Simulation summary

| compound | space group | case | theory | remark | result | experimental value |
|---|---|---|---|---|---|---|
| lithium vanadium oxide (LiVO3) | P21/c, monoclinic | - | r2SCAN+U, harmonic, at constant volume | - | harmonic isochoric heat capacity at 298 K from r2SCAN with a Hubbard U correction 91.0 J/(mol K) | - |
| NiSO4 | Cmcm | - | r2SCAN+U | - | constant-volume heat capacity at 50 K 10.8 J/(mol K); constant-volume heat capacity at 100 K 37.2 J/(mol K); constant-volume heat capacity at 200 K 73.8 J/(mol K); constant-volume heat capacity at 298 K 96.0 J/(mol K); constant-volume heat capacity at 600 K 127.8 J/(mol K); constant-volume heat capacity at 1000 K 140.4 J/(mol K) | heat capacity 97.7 J/(mol K) (298.15 K) |
| amorphous Zr36Si35Hf23Ti6 oxide | - | - | r2SCAN+rVV10 | a learned potential made the glass | vibrational entropy S_vib at 300 K 2.10 k_B per atom; energy of zero-point motion 81.0 meV per atom | - |
| rubidium potassium mercury oxide (Rb4K2Hg2O) | C2/m, monoclinic | - | DFT (r2SCAN) | - | energy above the hull (EAH) 42 meV per atom; atomization energy per atom 1.40 eV atom⁻¹; N(E_F) 0.51 per eV per atom; unrenormalized Sommerfeld coefficient γ_0 10.89 mJ/(mol K²); mass per unit volume 3.36 g/cm³; ΔE_f with SOC -0.466 eV atom⁻¹ | - |
| SrCuAl2 | R3m | - | DFT (r2SCAN) | - | energy above the hull (EAH) 56 meV per atom; atomization energy per atom 3.49 eV atom⁻¹; N(E_F) 0.38 per eV per atom; unrenormalized Sommerfeld coefficient γ_0 3.56 mJ/(mol K²); mass per unit volume 3.71 g/cm³ | - |
| intermetallic CrAl (010) | Pnma, orthorhombic | slab thickness = 8.3 Å | PBEsol+DMFT | - | Sommerfeld coefficient γ 10.566 mJ/(mol K²) | - |
| intermetallic MnFeAl | P4/nmm, tetragonal | - | PBEsol+DMFT | - | Sommerfeld coefficient γ 26.466 mJ/(mol K²) | - |
| intermetallic BaSrZn4 | Immm, orthorhombic | - | DFT (r2SCAN) | - | energy above the hull (EAH) 18 meV per atom; atomization energy per atom 1.84 eV atom⁻¹; N(E_F) 0.69 per eV per atom; unrenormalized Sommerfeld coefficient γ_0 9.72 mJ/(mol K²); mass per unit volume 5.05 g/cm³ | - |
| lanthanum ruthenium tin carbide (La2Ru2Sn2C) | C2/m, monoclinic | - | DFT (r2SCAN) | - | energy above the hull (EAH) 0.0 meV per atom; atomization energy per atom 5.55 eV atom⁻¹; N(E_F) 0.54 per eV per atom; unrenormalized Sommerfeld coefficient γ_0 8.82 mJ/(mol K²); mass per unit volume 7.80 g/cm³; ΔE_f with SOC -0.607 eV atom⁻¹ | - |
| thorium rhodium silicide (ThRhSi3) | I4mm, tetragonal | - | DFT (r2SCAN) | - | energy above the hull (EAH) 0.0 meV per atom; atomization energy per atom 5.91 eV atom⁻¹; N(E_F) 0.31 per eV per atom; unrenormalized Sommerfeld coefficient γ_0 3.65 mJ/(mol K²); mass per unit volume 7.93 g/cm³; ΔE_f with SOC -0.830 eV atom⁻¹ | - |
| manganese iron phosphide (MnFeP2) | Pmn21, orthorhombic | - | DFT (r2SCAN) | - | energy above the hull (EAH) 42 meV per atom; atomization energy per atom 4.13 eV atom⁻¹; N(E_F) 0.42 per eV per atom; unrenormalized Sommerfeld coefficient γ_0 4.00 mJ/(mol K²); mass per unit volume 5.91 g/cm³ | - |
| MgHgSe2 | P21/m | - | r2SCAN+rVV10 | - | phonon entropy at 50 K 31.6 J/(mol K); phonon entropy at 100 K 70.8 J/(mol K); phonon entropy at 200 K 127.6 J/(mol K); phonon entropy at 298 K 164.8 J/(mol K); phonon entropy at 600 K 232.8 J/(mol K); phonon entropy at 1000 K 283.6 J/(mol K) | - |